Computed values

Ag(111) [Fm-3m]/KAlF4(001) [P4/mbm] interface / r2SCAN+rVV10 / minimum distance across the interface d_min 3.29 Å / potential step due to the interface dipole 0.656 eV
Mg2Ga2Se3S2 (space group P-3m1) / HSE06 hybrid DFT / calculated bandgap energy 1.59 eV
Fd-3m C(100) on Fdd2 Au2O3(110) / r2SCAN+rVV10 / minimum distance across the interface d_min 1.29 Å / potential step due to the interface dipole -0.470 eV
Pa2CeCs2Se6 (space group C2/m, No. 12) / r2SCAN+rVV10 / Pa 5f orbital occupancy per atom 1.9 / DOS-weighted average of E − EF over occupied Pa 5f states -1.12 eV / Se 4p orbital occupancy per atom 4.6 / DOS-weighted average of E − EF over occupied Se 4p states -3.67 eV
GaMo3Ti4 (space group Pmmm, No. 47) / r2SCAN meta-GGA / real part of the dielectric function at 633 nm -1.1 / imaginary part of the dielectric function at 633 nm 29
AgGaCr2O8·2H2O (space group P-1, No. 2) / r2SCAN meta-GGA / O–H nearest-neighbor distance 0.98 Å / Cr–O nearest-neighbor distance 1.60 Å / Ga–O nearest-neighbor distance 1.96 Å / Ag–O nearest-neighbor distance 2.34 Å
Al2CuNi (space group Cm, No. 8) / r2SCAN meta-GGA / volume per atom 12.4 A^3/atom
Ba2Ag3Al4Sn (space group P-4m2), neutral Al vacancy (site 1 of 3), 30-atom cell, from the pure elements / GGA-PBEsol (remark: doubtful: it relaxed to a cell whose proportions differ from the given one's by over 8%) / ΔEf 1.10 eV
Ir5TiMg2B2 (space group P4/mbm, No. 127), point defect C_{B}, 1 out of 8 / HSE06 hybrid DFT / density of electronic states g(E) within roughly 0.4 eV on either side of the Fermi level 0.144 states/eV per atom
Ca2AgBiS4 (space group Fmm2) / r2SCAN meta-GGA (remark: signs depend on the cell's orientation) / linear electro-optic coefficient r51 52.9 pm/V / linear electro-optic coefficient r33 38.1 pm/V / linear electro-optic coefficient r13 33.0 pm/V / linear electro-optic coefficient r23 4.02 pm/V / linear electro-optic coefficient r42 1.83 pm/V
Ni2B (space group I4/mcm, No. 140), +1.2% strain applied along the [001] axis / WC / density of electronic states g(E) within roughly 0.2 eV on either side of the Fermi level 0.595 states/eV per atom
Heusler VFe2Ge / r2SCAN meta-GGA / unscreened Drude plasma energy 3.71 eV / lowest volume plasmon energy Ep 21.46 eV / solar energy absorption of an opaque layer 43 % / daylight transmission at 10 nm thickness 15 % / ⟨ε2^inter⟩ (800–2500 nm) 29
Ba2Hf7O16 (space group R-3) / r2SCAN meta-GGA / effective mass of holes in the a–b plane 2.6 m_0 / effective hole mass along the crystallographic c axis 15 m_0
AgAsO3 (space group C2/m, No. 12), (1 1 0)-oriented surface, d_slab = 12.2 Å / r2SCAN meta-GGA (remark: doubtful: it includes the strain energy of another functional's geometry) / specific surface energy 0.72 J/m2
GaZn3YBaO7 (space group P6_3mc, No. 186), (10-10)-oriented surface, outermost layer a half layer of O, subsurface BaYZn, from the bulk band edges / HSE06 hybrid DFT / VBM depth below vacuum 6.31 eV
Al9Ca2Sr3 (space group R-3m, No. 166) / r2SCAN meta-GGA (remark: metallic, and in good metals electrons carry most of the heat) / κel at 300 K from the Wiedemann–Franz relation 21 W/m·K / ratio of bulk to shear moduli (K/G) 1.33 / longitudinal speed of sound 5.82 km/s / vt 3.57 km/s / mean sound velocity vm 3.94 km/s / Debye temp. 406 K / minimum lattice thermal conductivity 0.86 W/m·K
Bi4Te3Se3 (space group R3m, No. 160) / r2SCAN+D4 / bulk modulus K 29 GPa
Sr2PdAl3 (space group P63/mmc) / r2SCAN meta-GGA / volume per atom 22.5 A^3/atom
β-GaS / r2SCAN+rVV10 / rms atomic displacement of gallium per Cartesian direction at 298 K 0.100 Å / rms atomic displacement of sulfur per Cartesian direction at 298 K 0.098 Å
Zn2LaSb2 (space group Cmcm, No. 63) / r2SCAN meta-GGA / average Bader charge of La 1.48 e / average Bader charge of Zn 0.11 e / average Bader charge of Sb -0.84 e
AlGaInSb3 (space group Imm2, No. 44) / DD-RSH-CAM with spin-orbit coupling / calculated bandgap energy 0.81 eV
SrHgSn (space group P63mc), +1% uniaxial strain along [0001] / GGA-PBEsol / calculated bandgap energy 0.00 eV
CrLiS2 (space group P-3m1, No. 164) / r2SCAN meta-GGA / elastic stiffness constant C11 155 GPa / elastic stiffness constant C12 39.9 GPa / elastic stiffness constant C13 25.7 GPa / elastic stiffness constant C33 111 GPa / elastic stiffness constant C44 33.3 GPa / elastic stiffness constant C14 6.5 GPa
PtCuAsS2 (space group Cmc2_1, No. 36), free holes / HSE06 + spin-orbit coupling / thermopower at 300 K for a doping level of 1e+18 cm⁻³ 413 μV/K / thermopower at 300 K for a doping level of 1e+19 cm⁻³ 221 μV/K / thermopower at 300 K for a doping level of 1e+20 cm⁻³ 71 μV/K / thermopower at 300 K for a doping level of 1e+21 cm⁻³ 30 μV/K
Al9Ni3Er (space group R32, No. 155) / r2SCAN meta-GGA / bulk modulus K 115 GPa
Ir2VNbGe2 (space group Pm, No. 6) / r2SCAN meta-GGA / average Bader charge of Nb 1.49 e / average Bader charge of V 1.30 e / average Bader charge of Ir -1.50 e / average Bader charge of Ge 0.11 e
wurtzite CdS, point defect Co_{Cd}, at the allowed chemical potentials that minimize its formation energy / r2SCAN+rVV10 with HSE06 band edges / formation energy (EF = Eg/2) 0.20 eV
SnIn2Te4 (space group I-4, No. 82) / r2SCAN+rVV10 (remark: elastically unstable) / elastic stiffness constant C16 -0.4 GPa
Cu4Ti3Ge2 (space group P-62m, No. 189) / r2SCAN meta-GGA / bulk modulus K 152 GPa
KMnF4·H2O (space group C2/c, No. 15), (1 0 -1)-oriented surface, outermost layer H, subsurface HO / r2SCAN+U / outward relaxation of surface H atoms relative to the slab center -0.06 Å
Al6Os3Ti2Hf (space group Imm2, No. 44) / PET-OMat-S (machine-learned potential) (remark: without LO-TO splitting) / maximum zone-center phonon frequency (no LO-TO splitting) 392 1/cm
HfAs2O7 (space group P2_1/c, No. 14), point defect As_{Hf} / HSE06 hybrid DFT / trap level Et − Ev (+/−) 3.36 eV / trap depth Ec − Et (+/−) 2.88 eV